Simulation summary

- MgZnSe2 in Pna21, Ni on Mg's site, in the growth that favours it most: r2SCAN+rVV10 with HSE06 band edges (remark: further charges may be stable) formation energy with the Fermi level at midgap 0.64 eV
- hexagonal diterbium trioxide: HSE12s highest spin moment of any atom 5.907 μ_B
- monoclinic Zn2HgSbI3 in Pm: DFT (LDA) (remark: doubtful: it includes the strain energy of another functional's geometry) formation energy from the elements -0.5 eV per atom
- orthorhombic ZrTi2Mn in Immm: DFT-r2SCAN absorption cross section per unit volume of a small sphere in water from 400 to 700 nm 10 μm²/μm³, absorption cross section per unit volume of a small sphere in water from 700 to 1350 nm 3.7 μm²/μm³
- Cr3C in Pnma, (100) surface, ending in Cr over C: DFT-r2SCAN atom-projected moment m of the Cr atoms closest to the surface 3.05 μ_B
- NH4PO3-II: r2SCAN+rVV10 shifted to the HSE06 gap photon energy at which the direct absorption coefficient reaches 1 μm⁻¹ 7.91 eV, computed onset energy in excess of the band gap Eg 0.53 eV, photon energy at which the direct absorption coefficient reaches 10 μm⁻¹ 9.04 eV, optical absorption coefficient for vertical transitions at a wavelength of 589 nm 0.00 per μm, ideal solar cell efficiency for a 0.5 μm thick absorber with direct absorption only 0.0 %
- monoclinic Zn3SeS2 in Cc, N(Se), at the chemical potential limit most favorable to the defect: r2SCAN with HSE06 band edges formation energy with the Fermi level at midgap 1.65 eV
- Y2Bi in P4/nmm: DFT-r2SCAN magnon bandwidth 1050 meV
- triclinic Mn2FeSnO6 in P1: r2SCAN+U bulk elastic modulus 180 GPa
- monoclinic Sc4SSe5 in C2/m: N12 N(E) within ~0.2 eV of EF 0.134 states/eV per atom
- tetragonal BeHgSi2As4 in I-4: DFT-HSE06 V/N 21 Å³ per atom
- pyrochlore indium pyrosilicate: DFT-HSE06 computed smallest direct band-gap energy Eg,dir 4.22 eV, computed electronic band gap Eg with SOC included 3.71 eV
- rock-salt NaCl in Fm-3m: DFT-PBEsol formation energy from the elements -1.9 eV per atom; vs experimental value: formation enthalpy -411.3 kJ/mol (cubic, 298 K)
- hexagonal La2Pd2SiAs in P-6m2: DFT-HSE06 N(E) within ~0.2 eV of EF 0.311 states/eV per atom
- orthorhombic trinickel bis(arsenate): r2SCAN+U valence band edge splitting ΔEv between spin channels 0.14 eV, fully spin-polarised energy range at the bottom of the conduction band 0.08 eV
- CaBi2NpO8 in Cmmm: DFT-r2SCAN Np local moment 1.04 μ_B
- 6R-plumbous iodide: DFT-HSE06 computed lowest direct bandgap 2.965 eV; vs experimental value: PbI2 (P-3m1): band gap 2.55 eV
- Mo3Ni in Pm-3n: TM V/N 14 Å³ per atom
- cubic Hg3ZnS4 in P-43m: r2SCAN+rVV10 bulk elastic modulus 66 GPa
- monoclinic NpGe2F8 in C2/m: r2SCAN+rVV10 me* at 27° from the ab-plane normal 18 mₑ, conduction-band effective mass along b 41 mₑ, electron effective mass along a direction 9° from [10−1] 50 mₑ
- hexagonal TiAg5 in P-62m: PET-OMAD-S (machine-learned potential) lowest zone-center optical phonon frequency (negative if imaginary) 75.16 cm⁻¹
- cubic HfNi4Rh in F-43m: DFT-r2SCAN optical dielectric constant (real part, 633 nm) -5.9, imaginary permittivity ε″ at 633 nm 24
- orthorhombic Sb2Se3 in Pnma, Te on Sb's site, site 4c at 0.03 0.25 0.17: r2SCAN+rVV10 with HSE06 band edges (remark: further charges may be stable) (-/+) thermodynamic transition level above the valence band edge 0.81 eV, (-/+) thermodynamic transition level below the conduction band edge 0.60 eV
- hexagonal Zr5Ge3N in P63/mcm: DFT-PBEsol N(E) within ~0.4 eV of EF 0.459 states/eV per atom, shear modulus (VRH average) 102.6 GPa, E_Hill 252.3 GPa, stiffness matrix element C11 312.7 GPa, stiffness matrix element C12 94.63 GPa, stiffness matrix element C13 77.80 GPa